* WZnGa₂ (I4̄m2, No. 119): r2SCAN Poisson's ratio (Hill average) 0.237, longitudinal speed of sound in a polycrystal 5.268 km/s, transverse speed of sound in a polycrystal 3.093 km/s, elastic Debye temperature 416.9 K
* RhAuCu₄ (F4̄3m, No. 216): HSE06 Poisson's ratio (Hill average) 0.333, longitudinal speed of sound in a polycrystal 4.435 km/s, transverse speed of sound in a polycrystal 2.217 km/s, elastic Debye temperature 314.6 K
* Mn₂OsSi (Pmmm, No. 47): PBEsol (remark: doubtful) Poisson's ratio (Hill average) 0.266, longitudinal speed of sound in a polycrystal 6.300 km/s, transverse speed of sound in a polycrystal 3.558 km/s, elastic Debye temperature 515.5 K
* KYbBr₃ (Pm3̄m, No. 221): PBEsol Poisson's ratio (Hill average) 0.288, longitudinal speed of sound in a polycrystal 3.087 km/s, transverse speed of sound in a polycrystal 1.685 km/s, elastic Debye temperature 172.4 K
* laurite (RuS₂), at p = 9 GPa: PBEsol Poisson's ratio (Hill average) 0.252, longitudinal speed of sound in a polycrystal 8.086 km/s, transverse speed of sound in a polycrystal 4.659 km/s, elastic Debye temperature 640.7 K
* LiTiRhSn (F-43m): LDA Poisson's ratio (Hill average) 0.302, longitudinal speed of sound in a polycrystal 5.584 km/s, transverse speed of sound in a polycrystal 2.976 km/s, elastic Debye temperature 404.3 K
* Cs₂NaGaBr₆ (Fm3̄m, No. 225), lattice fixed to that of Cs₂NaInBr₆: BEEF-vdW Poisson's ratio (Hill average) 0.242, longitudinal speed of sound in a polycrystal 2.418 km/s, transverse speed of sound in a polycrystal 1.411 km/s, elastic Debye temperature 139.1 K
* TiBi (P213): HSE06 Poisson's ratio (Hill average) 0.323, longitudinal speed of sound in a polycrystal 3.912 km/s, transverse speed of sound in a polycrystal 2.002 km/s, elastic Debye temperature 241.6 K